HfNbFe (space group Imma) was studied in PET-OMat-S (machine-learned potential), where its cell volume V (12 atoms) equals 202.8 Å³ and its volume per atom equals 16.90 Å³.

Within r²SCAN, CaMg6ZnO8 (calcium magnesium zinc oxide) (space group P4/mmm, no. 123) is found to have a cell volume V (Z = 1) of 160.0 Å³.

Within PBEsol, Ni3Sb (space group Pmmn) is found to have a cell volume V of 99.20 Å³, a number of formula units Z of 2 and a volume per atom of 12.40 Å³.

the Hf-Cr-Os-Ru compound Hf6CrOsRu4 (space group Immm, no. 71) was studied in HSE06 (remark: doubtful), where its cell volume V equals 408.0 Å³ and its number of formula units Z equals 2.

Within rSCAN, Ga4PAsSb2 (space group P-4m2, no. 115) is found to have a cell volume V of 200.5 Å³ and a number of atoms in the cell of 8.

Within CHGNet 0.3.0 (machine-learned potential), calcite-type titanium(III) borate (space group R-3c, no. 167) is found to have a cell volume V (hexagonal axes, 30 atoms) of 287.8 Å³.

Within r²SCAN+rVV10, MgBeSe2 (magnesium beryllium selenide) (space group Pna2_1, no. 33) is found to have a cell volume V of 338.9 Å³ and a number of formula units Z of 4.

chalcopyrite CuGaS2 (space group I-42d) was studied in vdW-DF3-opt2, where its cell volume V (16 atoms) equals 298.5 Å³.